According to r2SCAN meta-GGA, NiPt3 (C2/m, No. 12) has an elastic constant (C11) of 370 GPa, an elastic constant (C12) of 161 GPa, an elastic constant (C13) of 188 GPa, an elastic constant (C22) of 406 GPa, an elastic constant (C23) of 190 GPa and an elastic constant (C33) of 342 GPa.

At the r2SCAN shifted to the HSE06 gap level, BaCuP2O7 (P-1, No. 2) shows a refractive index at long wavelengths of 1.68, an electronic permittivity of 2.81, a refractive index at 589 nm of 1.69, a birefringence at long wavelengths of 0.097, a birefringence at 589 nm of 0.113 and a Abbe number of 51.

According to r2SCAN+rVV10, SrRhP (P21/c, No. 14) has a shear modulus of 28 GPa and a Young's modulus of 75 GPa.

According to r2SCAN meta-GGA, CaAgPO4 (Cmcm, No. 63) has an elastic constant (C11) of 161 GPa, an elastic constant (C12) of 54.8 GPa, an elastic constant (C13) of 70.3 GPa, an elastic constant (C22) of 195 GPa, an elastic constant (C23) of 84.7 GPa and an elastic constant (C33) of 159 GPa.

According to r2SCAN+U, Sr2MgFeO6 (Fm-3m, No. 225) has a highest NQR line (O) of 1.34 MHz.

At the rVV10 level, CTe2 (carbon ditelluride) (Pbcn, No. 60) (remark: without LO-TO splitting) shows a top optical phonon of 1060 cm-1.

At the r2SCAN meta-GGA level, Ca4Ga2Al (R-3m, No. 166) shows a calculated band gap of 0.00 eV.

At the r2SCAN+rVV10 level, the (101) surface of BaCdS2 (Pnma) shows a surface ionization energy of 4.86 eV.

According to r2SCAN meta-GGA, ZnHgTi2O6 (R3) has a lowest optical phonon at the zone centre (negative if imaginary) of 86.51 cm⁻¹, a mean electronic relative permittivity of 5.829, a long-wavelength refractive index (mean over directions) of 2.414 and a birefringence (extraordinary less ordinary index) of -0.195.

At the r2SCAN+rVV10 and r2SCAN level, rock-salt cesium hydride shows an electron Frohlich coupling of 1.83, an electron polaron binding of 169 meV, an electron polaron mass of 0.66 m_e, a hole Frohlich coupling of 2.32, a hole polaron binding of 216 meV and a hole polaron mass of 1.2 m_e.

According to r2SCAN meta-GGA, YCoC (P42/mmc, No. 131) has a mean on site force constant (Y) of 150 N/m, a mean on site force constant (Co) of 214 N/m and a mean on site force constant (C) of 262 N/m.

At the r2SCAN+U level, KLuFeO3 (Cmcm, No. 63) shows a nearest neighbours (Fe–O) of 1.89 Å, a nearest neighbours (Lu–O) of 2.22 Å and a nearest neighbours (K–O) of 2.76 Å.

According to HSE06 hybrid DFT, YP5 (P21/m) has a calculated band gap of 0.70 eV.

At the dielectric-dependent PBE0 level, amorphous Al1O0.33N0.78 on monolayer MoS2 (remark: a learned potential made the glass; this method failed its lab check) shows a calculated insulator gap of 4.364 eV.

According to PET-OMAD-S (machine-learned potential), PNO (Cc, No. 9) has a mean lattice thermal conductivity at 300 K of 41.76 W/(m K) and a mean lattice thermal conductivity at 300 K with a single isotope of each element of 41.80 W/(m K).

At the PET-MAD-S 1.6 (machine-learned potential) level, Ag2Zn3Al (R-3m, No. 166) shows a bulk modulus of 93 GPa.

At the r2SCAN+rVV10 level, Ge3Te2Se (P3m1, No. 156) shows a band centre from the valence band top (filled shells, Te 5p) of -3.31 eV, an electrons per atom (filled shells, Se 4p) of 4.3 and a band centre from the valence band top (filled shells, Se 4p) of -3.54 eV.

At the r2SCAN meta-GGA level, Ni6InTe2 (I4mm) shows an electrons per atom (filled shells, Te 5s) of 1.8, a band centre from the Fermi level (filled shells, Te 5s) of -12.52 eV, an electrons per atom (filled shells, Te 5p) of 4.3 and a band centre from the Fermi level (filled shells, Te 5p) of -4.59 eV.

According to r2SCAN+rVV10, Cs2TlPaS4 (P2/m, No. 10) has a mean electron mass of 7.70 m_e.

According to r2SCAN meta-GGA, H_i-As_C in cubic diamond (carbon) has a binding energy (positive if they attract) (As_C(+1) + H_i(0) → As_C–H_i(+1)) of -0.31 eV and a binding energy (positive if they attract) (As_C(+1) + H_i(-1) → As_C–H_i(0)) of 0.96 eV.

At the an optimally tuned hybrid (PBE-based) level, half-Heusler NbRuSb (F-43m, No. 216) shows a tuned share of exact exchange at short range of 4.0 % and a spread of the Wannier function that it's tuned on of 3.12 Å².

At the r2SCAN+rVV10 level, C10H14N2O4S (P-1) shows a distance to the next valence band of 0.00 eV.

At the r2SCAN+rVV10 level, amorphous Hf28.2Al6.2O65.6 (remark: a learned potential made the glass) shows a density of 8.685 g/cm³, a Young's modulus of 156.075 GPa, a mean coordination of the cations of 6.142, a mean bond length of 2.073 Å and a formation energy of -3.652 eV/atom.

At the HSE06 hybrid DFT level, Ca2YbReO6 (P21/c, No. 14) shows a sizes of the largest moments within atomic spheres (Yb) of 0.96 μB and a sizes of the largest moments within atomic spheres (Re) of 0.93 μB.